{"compound": "Sr4NF5", "space_group": "Immm", "method": "r2SCAN", "vibrational entropy (50 K) [J/(mol K)]": 23, "vibrational entropy (100 K) [J/(mol K)]": 86, "vibrational entropy (200 K) [J/(mol K)]": 205, "vibrational entropy (298 K) [J/(mol K)]": 291, "vibrational entropy (600 K) [J/(mol K)]": 457, "vibrational entropy (1000 K) [J/(mol K)]": 582}
{"compound": "orthorhombic Mg2Y4C", "space_group": "Cmmm, no. 65", "method": "r2SCAN", "energy above hull [meV/atom]": 0.0, "cohesive energy [eV/atom]": 4.18, "states at Fermi level [per eV per atom]": 0.45, "unenhanced Sommerfeld coefficient [mJ/(mol K²)]": 7.49, "density [g/cm³]": 3.82}
{"compound": "AgTeSe3", "space_group": "C2/m", "method": "r2SCAN+rVV10", "energy above hull [meV/atom]": 76, "cohesive energy [eV/atom]": 2.74, "states at Fermi level [per eV per atom]": 0.06, "unenhanced Sommerfeld coefficient [mJ/(mol K²)]": 0.75, "density [g/cm³]": 6.17, "formation energy with spin-orbit coupling [eV/atom]": 0.020}
{"compound": "monoclinic TiZr4Hf2", "space_group": "C2/m, no. 12", "method": "r2SCAN", "energy above hull [meV/atom]": 117, "cohesive energy [eV/atom]": 5.65, "states at Fermi level [per eV per atom]": 1.37, "unenhanced Sommerfeld coefficient [mJ/(mol K²)]": 22.54, "density [g/cm³]": 8.20, "formation energy with spin-orbit coupling [eV/atom]": 0.089}
{"compound": "Y2HfN3", "space_group": "I4/mmm", "method": "r2SCAN", "energy above hull [meV/atom]": 54, "cohesive energy [eV/atom]": 6.75, "states at Fermi level [per eV per atom]": 0.18, "unenhanced Sommerfeld coefficient [mJ/(mol K²)]": 2.52, "density [g/cm³]": 8.18, "formation energy with spin-orbit coupling [eV/atom]": -1.923}
{"compound": "monoclinic BiTeSe", "space_group": "C2/m, no. 12", "method": "r2SCAN+rVV10", "isochoric heat capacity (50 K) [J/(mol K)]": 42.3, "isochoric heat capacity (100 K) [J/(mol K)]": 62.4, "isochoric heat capacity (200 K) [J/(mol K)]": 71.1, "isochoric heat capacity (298 K) [J/(mol K)]": 73.2, "isochoric heat capacity (600 K) [J/(mol K)]": 74.4, "isochoric heat capacity (1000 K) [J/(mol K)]": 74.7}
{"compound": "melt-quenched amorphous (Ti0.62Ge0.27Zr0.11)O2", "method": "r2SCAN+rVV10", "remark": "a learned potential made the glass", "vibrational entropy at 300 K [k_B per atom]": 2.08, "zero-point energy [meV/atom]": 75.8}
{"compound": "Mo4Mn", "space_group": "I4/m", "method": "r2SCAN", "energy above hull [meV/atom]": 70, "cohesive energy [eV/atom]": 5.08, "states at Fermi level [per eV per atom]": 0.72, "unenhanced Sommerfeld coefficient [mJ/(mol K²)]": 8.50, "density [g/cm³]": 9.55}